Calculated properties

La2NiAg2 (C2/m) was studied in r2SCAN meta-GGA, where its unscreened plasma energy of free electrons equals 2.85 eV, its least unscreened plasma energy over polarisations equals 2.41 eV, its lowest plasmon equals 10.37 eV, its plasmonic quality −ε1/ε2 at 633 nm equals 0.27, its sunlight absorbed by an opaque piece equals 41 % and its daylight through a 10 nm film equals 31 %.

Within r2SCAN meta-GGA, Cu5Ag2 (C2/m) is found to have a nearest neighbours (Cu–Cu) of 2.47 Å and a nearest neighbours (Cu–Ag) of 2.67 Å.

MnAl (Pm-3m) ([111] axis strained uniaxially by -1.5%) was studied in PBEsol+DMFT, where its largest lasting moment of a d shell in the paramagnet equals 1.941 μB, its largest instantaneous moment of a d shell equals 2.553 μB and its mass enhancement of the quasiparticles equals 4.262.

Mn2Al9 (P2_1/c) was studied in r2SCAN meta-GGA, where its plasma frequency equals 2.18 eV, its rms Fermi velocity equals 2.46 ×10⁵ m/s, its resistivity times mean free path equals 28.5 ×10⁻¹⁶ Ω m², its lowest plasma frequency equals 1.96 eV, its highest plasma frequency equals 2.37 eV and its resistivity times mean free path along best axis equals 24.2 ×10⁻¹⁶ Ω m².